r2SCAN meta-GGA predicts that ZrV2B2 (I4/mmm) has an elastic constant C11 of 321 GPa, an elastic constant C12 of 220 GPa, an elastic constant C13 of 93.7 GPa, an elastic constant C33 of 501 GPa, an elastic constant C44 of 171 GPa and an elastic constant C66 of 173 GPa.